Pu1 Rb4 Se8 Y3 (space group R-3m) was studied in r2SCAN+rVV10, where its mean Bader basin volume (Rb) equals 28.2 Å³, its mean Bader basin volume (Y) equals 15.5 Å³, its mean Bader basin volume (Pu) equals 21.7 Å³ and its mean Bader basin volume (Se) equals 38.5 Å³.